Computed values

At the HSE06+D3 level, intermetallic Ti2Ga (P63/mmc, #194) shows an a-axis length of 4.434 Å and a c of 5.369 Å. In experiments on Ti2Ga (P63/mmc), a = 4.51, c = 5.5 Å (Ni2In type, approximate composition, X-ray diffraction).